DFT results

[PBE] wurtzite InN (P63mc): cell volume V (Z = 2) = 64.26 Å³, volume per atom = 16.07 Å³
[HSE06] hexagonal Nb₂Mn₃Al (P6₃/mmc) (remark: doubtful): cell volume V = 197.5 Å³, number of atoms in the cell = 12
[r2SCAN] cubic YNi₂ (Fd3̄m): cell volume V (Z = 8) = 361.2 Å³
[rev-vdW-DF2] tetragonal Tl₂PtBr₄ (I4/m): cell volume (14 atoms) = 493.1 Å³